Q: What does r2SCAN give for NbWCSi (P3m1)?
A: The lowest zone-centre optic mode frequency (negative when imaginary) is 157.3 1/cm.

Task: estimate the PBEsol result for VTa₂NbC₄ (P4/mmm).
Answer: lowest zone-centre optic mode frequency (negative when imaginary) 146.5 1/cm

Task: estimate the PBEsol result for AlCu₂Ru (Fm-3m).
Answer: lowest zone-centre optic mode frequency (negative when imaginary) 185.3 1/cm

Task: estimate the PBEsol result for rhombohedral TiCdO₃ (+1% equibiaxial strain in (0001)).
Answer: lowest zone-centre optic mode frequency (negative when imaginary) 111.0 1/cm, average high-frequency dielectric constant 5.796, n∞ (orientational average) 2.408 and linear birefringence (e-ray index minus o-ray index) -0.186